DFT results

Calculations on MoTe₂ (P6₃/mmc) with derived from a calculation of effective masses (r2SCAN on HSE06+D3's structure, without spin-orbit coupling) yield a mean hole mass within the layers in r2SCAN of 1.01 mₑ.
With derived from a calculation of effective masses (r2SCAN on HSE06+D3's structure, without spin-orbit coupling), we obtain for CuTe₂Br (P2₁/c) a mean hole mass within the layers in r2SCAN of 1.47 mₑ.
Calculations on Si₅H₃Cl (P3) with derived from a calculation of effective masses (r2SCAN on HSE06+D3's structure, without spin-orbit coupling) yield a mean hole mass within the layers in r2SCAN of 0.49 mₑ.